First-principles data

(101) CuPt2Ca3 surface (space group Pnma)
functional: RPBE
remark: on (101), next to Ca, Cu and Pt
RPBE energy barrier for dissociative chemisorption of N2(g): 2.34 eV
RPBE transition-state energy for N2 dissociation: 2.343 eV

(10-1) GaLa4Te3 surface (space group P2/c)
functional: RPBE
remark: on (10−1), nearest to La
RPBE energy barrier for dissociative chemisorption of N2(g): 0.11 eV